{"compound": "LaPd6Te2", "space_group": "I4mm", "method": "r2SCAN", "modulus of rigidity [GPa]": 23.3, "Young's modulus E [GPa]": 64.6, "Poisson's coefficient ν": 0.38, "mass density [g/cm³]": 9.35, "modulus of hydrostatic compression [GPa]": 92.2, "AU": 0.17}
{"compound": "Au2BiLa", "space_group": "P6_3/mmc", "method": "r2SCAN+rVV10", "modulus of rigidity [GPa]": 17.7, "Young's modulus E [GPa]": 49.5, "Poisson's coefficient ν": 0.40, "mass density [g/cm³]": 12.4, "modulus of hydrostatic compression [GPa]": 83.9, "AU": 2.9}
{"compound": "AlFe6Ti5", "space_group": "Immm", "method": "r2SCAN", "modulus of rigidity [GPa]": 117, "Young's modulus E [GPa]": 296, "Poisson's coefficient ν": 0.26, "mass density [g/cm³]": 6.70, "modulus of hydrostatic compression [GPa]": 207, "AU": 0.24}
{"compound": "Al5S8Zn", "space_group": "F-43m", "method": "r2SCAN", "modulus of rigidity [GPa]": 32.6, "Young's modulus E [GPa]": 87.7, "Poisson's coefficient ν": 0.34, "mass density [g/cm³]": 3.01, "modulus of hydrostatic compression [GPa]": 93.4, "AU": 0.55}
{"compound": "lead-tin yellow type I (O4Pb2Sn)", "space_group": "P4_2/mbc", "method": "r2SCAN", "modulus of rigidity [GPa]": 15, "Young's modulus E [GPa]": 42}
{"compound": "Ba5N6Ti2", "space_group": "P-1", "method": "r2SCAN", "modulus of rigidity [GPa]": 31.5, "Young's modulus E [GPa]": 81.1, "Poisson's coefficient ν": 0.29, "mass density [g/cm³]": 5.51, "modulus of hydrostatic compression [GPa]": 63.0, "AU": 0.35}
{"compound": "Ba4Pd2O", "space_group": "I4/mmm", "method": "r2SCAN", "modulus of rigidity [GPa]": 14.2, "Young's modulus E [GPa]": 37.7, "Poisson's coefficient ν": 0.32, "mass density [g/cm³]": 5.75, "modulus of hydrostatic compression [GPa]": 35.4, "AU": 0.26}
{"compound": "Al4Fe8Y", "space_group": "I4/mmm", "method": "r2SCAN", "modulus of rigidity [GPa]": 64.5, "Young's modulus E [GPa]": 164, "Poisson's coefficient ν": 0.27, "mass density [g/cm³]": 5.87, "modulus of hydrostatic compression [GPa]": 120, "AU": 1.2}
{"compound": "Pt7AgSb2", "space_group": "I4/mmm", "method": "r2SCAN", "modulus of rigidity [GPa]": 53, "Young's modulus E [GPa]": 146}
{"compound": "GeInMg4Pt2", "space_group": "P-6m2", "method": "r2SCAN", "modulus of rigidity [GPa]": 46.3, "Young's modulus E [GPa]": 119, "Poisson's coefficient ν": 0.29, "mass density [g/cm³]": 7.50, "modulus of hydrostatic compression [GPa]": 91.3, "AU": 0.52}
{"compound": "GaHo2Sb4", "space_group": "P-4m2", "method": "r2SCAN+rVV10", "modulus of rigidity [GPa]": 31, "Young's modulus E [GPa]": 78}
{"compound": "CaO4Se", "space_group": "I4_1/a", "method": "r2SCAN", "modulus of rigidity [GPa]": 43.2, "Young's modulus E [GPa]": 111, "Poisson's coefficient ν": 0.29, "mass density [g/cm³]": 4.09, "modulus of hydrostatic compression [GPa]": 87.1, "AU": 0.36, "expt.": "density 3.93 g/cm³ (tetragonal)"}
{"compound": "P3Sc4Te", "space_group": "P6_3/mmc", "method": "r2SCAN", "modulus of rigidity [GPa]": 64, "Young's modulus E [GPa]": 157}
{"compound": "Cu3Hf2Rh", "space_group": "P4mm", "method": "r2SCAN", "modulus of rigidity [GPa]": 51.6, "Young's modulus E [GPa]": 140, "Poisson's coefficient ν": 0.35, "mass density [g/cm³]": 11.8, "modulus of hydrostatic compression [GPa]": 160, "AU": 3.9}
{"compound": "Ga3PdY", "space_group": "I-4m2", "method": "r2SCAN", "modulus of rigidity [GPa]": 38.3, "Young's modulus E [GPa]": 102, "Poisson's coefficient ν": 0.33, "mass density [g/cm³]": 7.39, "modulus of hydrostatic compression [GPa]": 102, "AU": 0.06}
{"compound": "La5O12Ti2", "space_group": "C2/m", "method": "r2SCAN", "modulus of rigidity [GPa]": 51, "Young's modulus E [GPa]": 136}